Formula & Space group & Method & Remark & Result \\
\hline
Mg2CdZnTe2Se2 & Pmm2 & vdW-DF3-opt1 & - & cell volume V 231.2 Å³; number of formula units Z 1 \\
Y2Cu2Ga & Cmmm & r²SCAN & - & cell volume V (Z = 2) 199.2 Å³ \\
Zn3Hg5Se4Te4 & Cm & PET-OMat-S (machine-learned potential) & - & volume of the unit cell 990.6 Å³; number of formula units Z 2 \\
Ni4GeSi3 & Pm & PBEsol & - & volume of the conventional unit cell 97.49 Å³; number of formula units Z 1 \\
Sb2SSeTe & R3m & MACE-MPA-0+D3(BJ) (machine-learned potential) & - & conventional cell volume (hexagonal axes, Z = 3) 399.3 Å³ \\
Hf2TiCrN4 & Cmmm & r²SCAN & doubtful & volume of the conventional unit cell (Z = 2) 169.4 Å³; volume per atom 10.59 Å³ \\
In3O4 & Fd-3m & MACE-MPA-0 (machine-learned potential) & - & unit-cell volume 834.4 Å³; number of formula units Z 8 \\
Ag2In3Sn & Fmm2 & PBEsol & - & volume of the conventional unit cell (Z = 4) 526.8 Å³; volume per atom 21.95 Å³ \\
Zr2GeSiO8 & Cmmm & PBEsol & - & unit-cell volume 256.9 Å³; number of formula units Z 2; volume per atom 10.70 Å³ \\
CsAgZnSe2 & Cmme & PBEsol & - & cell volume (20 atoms) 561.9 Å³ \\
Na4ZnBi2 & R-3m & PET-MAD-S 1.6+D3(BJ) (machine-learned potential) & - & unit cell volume (hexagonal axes, 21 atoms) 678.6 Å³ \\
LiSbSi2O6 & C2/c & r2SCAN+rVV10 & - & volume of the unit cell (40 atoms) 456.0 Å³ \\
CsNaRhH5 & Ama2 & r²SCAN & - & unit-cell volume 575.7 Å³; number of formula units Z 4 \\
Sb4Al2P3As3 & P3m1 & SevenNet-l3i5 (machine-learned potential) & - & unit-cell volume 358.3 Å³; number of atoms in the cell 12 \\
TiTaVC3 & I4mm & PET-OMat-S (machine-learned potential) & - & unit cell volume 122.8 Å³; number of formula units Z 2 \\
Bi2HfTeO7 & P1 & r2SCAN+D3 & - & conventional cell volume (Z = 1) 165.0 Å³ \\
aluminum orthotantalate & P2/c & HSE06 & - & volume of the conventional unit cell 120.1 Å³; number of formula units Z 2; volume per atom 10.01 Å³ \\
MoCo2 & Fd-3m & r2SCAN+rVV10 & - & unit cell volume 293.3 Å³; number of atoms in the cell 24 \\
InGa5N2As4 & Pm & PET-OMAD-S (machine-learned potential) & - & volume of the unit cell 230.0 Å³; number of formula units Z 1; volume per atom 19.17 Å³ \\
Sb4SeSTe4 & Pm & r2SCAN+D3(BJ) & - & unit-cell volume 307.5 Å³; number of atoms in the cell 10 \\
SrCaSb4 & Pm & r2SCAN+rVV10 & - & unit-cell volume (6 atoms) 181.9 Å³; volume per atom 30.31 Å³ \\
Ba4N2BrI & R-3m & MACE-MPA-0 (machine-learned potential) & - & unit cell volume (hexagonal axes) 748.6 Å³; number of formula units Z 3; volume per atom 31.19 Å³ \\
LaIn3N4 & Cm & r²SCAN & - & unit cell volume 273.8 Å³; number of atoms in the cell 16 \\
CaMnO3 & Pnma & r²SCAN & - & conventional cell volume (20 atoms) 205.0 Å³; volume per atom 10.25 Å³ \\
delafossite silver aluminium oxide & R-3m & SCAN+rVV10 & - & volume of the conventional unit cell (hexagonal axes) 130.4 Å³; number of atoms in the cell 12 \\
PdCo2S4 & Fd-3m & r²SCAN & - & cell volume 866.1 Å³; number of atoms in the cell 56; volume per atom 15.47 Å³ \\
Si2ON2 & Pbca & PBE & - & cell volume V (20 atoms) 235.2 Å³ \\
Ru4Ag2CuNi5 & Cm & PBEsol & - & volume of the conventional unit cell 304.4 Å³; number of formula units Z 2 \\
CaLa2ZrO6 & P21/c & PBEsol & - & unit-cell volume 286.5 Å³; number of atoms in the cell 20 \\
Ba4CoCuO6 & C2/m & HSE06 & - & unit-cell volume 419.8 Å³; number of atoms in the cell 24 \\
orthophosphoric acid & Cm & r2SCAN+D3(BJ) & - & conventional cell volume 139.6 Å³; number of atoms in the cell 16 \\
W2GeAs3 & P-4m2 & r²SCAN & - & unit cell volume 101.3 Å³; number of atoms in the cell 6 \\